Simulation summary

Compound	Symmetry	Case	Theory	Remark	Result
In2MnSe2S2	R3m	-	r2SCAN+rVV10	-	net magnetic moment μ 0.0 μ_B/atom
SnAg7	Fm-3m	Pb_Sn, 1 out of 4	r2SCAN+SOC	-	substitution energy 0.5 eV
BaCaZnBi2	Cmc21	-	HSE06	-	computed band gap E_g 0.4 eV
NiIr5	P4/mmm	(110)-plane biaxial strain: +2%, cell clamped out of plane	BEEF-vdW	-	density of states within about 0.2 eV of the Fermi energy 1.248 states/eV per atom; E_strain 21.92 meV atom⁻¹; direction-averaged in-plane stress σ_ip (positive for tension) 11.93 GPa
SrZn2As2O8	P21/c	Li_Zn, reduced coordinates (0.43, 0.07, 0.72), position 4e	r2SCAN with HSE06 band edges	further charges may be stable	zero-phonon line for electron capture in charge state 0 3.22 eV; structural relaxation energy after a defect of charge 0 captures an electron 1.33 eV; avg. phonon energy (e⁻ capture at q = 0) 62 meV; lower bound on the Huang–Rhys factor S for electron capture in charge state 0 21.3; configuration-coordinate crossing-point barrier for electron capture by the 0 charge state 0.67 eV; peak emission energy E_em for electron capture at charge 0 (if radiative) 1.89 eV
Co7Ge	Im-3m	-	r²SCAN	-	highest magnetic moment on any atom 2.10 μB; magnetisation μ_0M 1.67 T; abs(P(E_F)) 58 %; lowest energy among non-FM spin configurations, referenced to FM 122.8 meV per magnetic atom
CaBaAsCl	R3m	-	r2SCAN+rVV10	-	computed band gap E_g 1.4 eV
Al2InN3	Cmc21	-	r²SCAN	-	Fröhlich coupling constant α for electrons 0.630; electron polaron binding energy 56 meV; electron effective mass including polaronic renormalisation 0.31 m_e; Fröhlich α (holes) 1.63; polaronic binding energy of a hole 148 meV; hole-polaron mass m_pol 2.5 m_e
RaU2O7	I41/amd	-	r²SCAN	-	average Ra Bader charge 1.75 e; average U Bader charge 2.97 e; average O Bader charge -1.10 e
Zn3Ag6Sr2	R-3c	-	r²SCAN	-	unscreened plasma energy of the conduction electrons 4.89 eV; lowest plasmon energy 7.56 eV; plasmonic figure of merit −ε′/ε″ at 633 nm 1.1; fraction of incident sunlight absorbed by an opaque specimen 26 %; visible transmittance T_vis at a film thickness of 10 nm 32 %; bandwidth of hyperbolic dispersion 0.00 eV
MgLaB3O7	Cmme	absolute temperature 300 K	r²SCAN	-	median mean free path of heat-carrying phonons 26 nm; median group speed of heat-conducting phonon modes 3.8 km/s; median relaxation time τ of the heat carriers 8.1 ps
In3La8	C2/m	-	r²SCAN	-	average Bader volume per La atom 30.2 Å3; average Bader volume per In atom 38.9 Å3